HSE06+D3(BJ) gives rhombohedral InNH₂ [R3m] a unit cell volume (hexagonal axes, 12 atoms) of 151.1 Å³ and a volume per atom of 12.59 Å³.